Calculated properties

| crystal | space group | system | functional | band gap to the lowest conduction band at (0.5, 0.5, 0) on the Brillouin zone boundary [eV] |
|---|---|---|---|---|
| Cu2Cd0.083Zn0.917GeSe4 | I-42m | random alloy | HSE06 | 1.05 |